Simulation summary

Calculations on In2 Ti5 in C2/m, no. 12 with r2SCAN meta-GGA yield a volume of the conventional unit cell of 258.4 Å³, a number of atoms in the cell of 14 and a volume per atom of 18.46 Å³. Calculations on Al1 Cu1 Ti2 in Pmmm, no. 47 with r2SCAN meta-GGA yield a volume of the conventional unit cell of 60.14 Å³ and a number of formula units Z of 1. With PBE+U, we obtain for B3 Ca1 O7 V1 in Cmme, no. 67 a volume of the conventional unit cell of 441.1 Å³, a number of formula units Z of 4 and a volume per atom of 9.190 Å³. Calculations on C$_{6}$H$_{16}$Cl$_{4}$N$_{4}$Pt in P2$_{1}$/c, no. 14 with r²SCAN+rVV10 yield a volume of the conventional unit cell of 663.4 Å³ and a number of formula units Z of 2. Calculations on Co5 Ge3 in Cmcm, no. 63 with r2SCAN meta-GGA yield a volume of the conventional unit cell of 393.9 Å³ and a number of formula units Z of 4. Calculations on Ni1 Rh2 in Immm, no. 71 with OFR2 yield a volume of the conventional unit cell (6 atoms) of 75.54 Å³ and a volume per atom of 12.59 Å³. Calculations on PtCuS2 in P4/mmm with SevenNet-l3i5 (machine-learned potential) yield a volume of the conventional unit cell (4 atoms) of 63.64 Å³ and a volume per atom of 15.91 Å³. Calculations on Ru1 Se1 Te1 in P2$_{1}$3, no. 198 with r2SCAN meta-GGA yield a volume of the conventional unit cell (12 atoms) of 240.0 Å³. Calculations on As2 Ba1 O8 Pb2 in R$\bar{3}$m, no. 166 with r2SCAN meta-GGA yield a volume of the conventional unit cell (hexagonal axes, Z = 3) of 577.6 Å³. With DFT (PBE), we obtain for S4 Si1 Zn2 in Pmn2$_{1}$, no. 31 a volume of the conventional unit cell of 298.6 Å³ and a number of atoms in the cell of 14. With r2SCAN meta-GGA, we obtain for CsB2C12 in P6/m a volume of the conventional unit cell of 239.7 Å³ and a number of atoms in the cell of 15. Calculations on Co4 Hf2 Si4 Zr1 in Immm, no. 71 with r2SCAN meta-GGA yield a volume of the conventional unit cell of 301.7 Å³ and a number of atoms in the cell of 22.